Simulation summary

| formula | space group | case | functional | remark | ΔE‡_diss from NH$_{3}$(g) (r²SCAN) [eV] |
|---|---|---|---|---|---|
| Tm3S2 | R-3m | (01-15) surface | r²SCAN | on (01−15), with the saddle 0.20 eV below the gas | 0.00 |